DFT results

When Al2 La2 Ni1 Pd3 (space group #156) is calculated with r2SCAN meta-GGA, the absorption cross section per particle volume (C_abs/V) for a small sphere immersed in water, 400 to 700 nm is 22 μm²/μm³ and the absorption cross section per particle volume (C_abs/V) for a small sphere immersed in water, 700 to 1350 nm is 7.1 μm²/μm³.
We ran r2SCAN meta-GGA on Ni5Zn (space group P-62m) and found that its absorption cross section per particle volume (C_abs/V) for a small sphere immersed in water, 400 to 700 nm is 18 μm²/μm³ and its absorption cross section per particle volume (C_abs/V) for a small sphere immersed in water, 700 to 1350 nm is 3.7 μm²/μm³.
We ran r2SCAN meta-GGA on Rh4Sn3As (space group Pm) and found that its absorption cross section per particle volume (C_abs/V) for a small sphere immersed in water, 400 to 700 nm is 14 μm²/μm³ and its absorption cross section per particle volume (C_abs/V) for a small sphere immersed in water, 700 to 1350 nm is 4.3 μm²/μm³.
We ran r2SCAN meta-GGA on Al1 Ir2 Mg1 (space group #123) and found that its absorption cross section per particle volume (C_abs/V) for a small sphere immersed in water, 400 to 700 nm is 19 μm²/μm³ and its absorption cross section per particle volume (C_abs/V) for a small sphere immersed in water, 700 to 1350 nm is 9.6 μm²/μm³.
We ran r2SCAN meta-GGA on Au7 Ba1 Pd5 (space group #44) and found that its absorption cross section per particle volume (C_abs/V) for a small sphere immersed in water, 400 to 700 nm is 21 μm²/μm³ and its absorption cross section per particle volume (C_abs/V) for a small sphere immersed in water, 700 to 1350 nm is 6.2 μm²/μm³.
When B1 Ba1 Ga2 Ru2 (space group #123) is calculated with r2SCAN meta-GGA, the absorption cross section per particle volume (C_abs/V) for a small sphere immersed in water, 400 to 700 nm is 14 μm²/μm³ and the absorption cross section per particle volume (C_abs/V) for a small sphere immersed in water, 700 to 1350 nm is 7.6 μm²/μm³.
We ran r2SCAN meta-GGA on Ag1 Ca2 Ga7 (space group #99) and found that its absorption cross section per particle volume (C_abs/V) for a small sphere immersed in water, 400 to 700 nm is 10 μm²/μm³ and its absorption cross section per particle volume (C_abs/V) for a small sphere immersed in water, 700 to 1350 nm is 4.5 μm²/μm³.
When Hf4GeSi (space group I422) is calculated with r2SCAN meta-GGA, the absorption cross section per particle volume (C_abs/V) for a small sphere immersed in water, 400 to 700 nm is 13 μm²/μm³ and the absorption cross section per particle volume (C_abs/V) for a small sphere immersed in water, 700 to 1350 nm is 5.4 μm²/μm³.
When CePd2Al2 (space group P4/nmm) is calculated with r2SCAN meta-GGA, the absorption cross section per particle volume (C_abs/V) for a small sphere immersed in water, 400 to 700 nm is 31 μm²/μm³ and the absorption cross section per particle volume (C_abs/V) for a small sphere immersed in water, 700 to 1350 nm is 5.1 μm²/μm³.
When In2 Sc1 Sn1 (space group #123) is calculated with r2SCAN meta-GGA, the absorption cross section per particle volume (C_abs/V) for a small sphere immersed in water, 400 to 700 nm is 13 μm²/μm³ and the absorption cross section per particle volume (C_abs/V) for a small sphere immersed in water, 700 to 1350 nm is 3.4 μm²/μm³.
When Ca2RhPtZn (space group Imm2) is calculated with r2SCAN meta-GGA, the absorption cross section per particle volume (C_abs/V) for a small sphere immersed in water, 400 to 700 nm is 19 μm²/μm³ and the absorption cross section per particle volume (C_abs/V) for a small sphere immersed in water, 700 to 1350 nm is 7.6 μm²/μm³.
When La4IrTe3 (space group Cmmm) is calculated with r2SCAN+rVV10, the absorption cross section per particle volume (C_abs/V) for a small sphere immersed in water, 400 to 700 nm is 8.8 μm²/μm³ and the absorption cross section per particle volume (C_abs/V) for a small sphere immersed in water, 700 to 1350 nm is 10 μm²/μm³.
When Ge6 La2 Rh1 (space group #164) is calculated with r2SCAN meta-GGA, the absorption cross section per particle volume (C_abs/V) for a small sphere immersed in water, 400 to 700 nm is 11 μm²/μm³ and the absorption cross section per particle volume (C_abs/V) for a small sphere immersed in water, 700 to 1350 nm is 3.5 μm²/μm³.
When Ga3 Sc5 (space group #193) is calculated with r2SCAN meta-GGA, the absorption cross section per particle volume (C_abs/V) for a small sphere immersed in water, 400 to 700 nm is 23 μm²/μm³ and the absorption cross section per particle volume (C_abs/V) for a small sphere immersed in water, 700 to 1350 nm is 5.9 μm²/μm³.
We ran r2SCAN meta-GGA on La2 Pt9 Rh1 (space group #65) and found that its absorption cross section per particle volume (C_abs/V) for a small sphere immersed in water, 400 to 700 nm is 13 μm²/μm³ and its absorption cross section per particle volume (C_abs/V) for a small sphere immersed in water, 700 to 1350 nm is 3.9 μm²/μm³.
We ran r2SCAN meta-GGA on Ca1 Hf1 Rh2 (space group #123) and found that its absorption cross section per particle volume (C_abs/V) for a small sphere immersed in water, 400 to 700 nm is 24 μm²/μm³ and its absorption cross section per particle volume (C_abs/V) for a small sphere immersed in water, 700 to 1350 nm is 6.7 μm²/μm³.